Simulation summary

According to r2SCAN, YPd12Bi3 (P4/mmm) has a real relative permittivity (n² − k²) at 633 nm of -1.7 and an ε″(633 nm) of 33.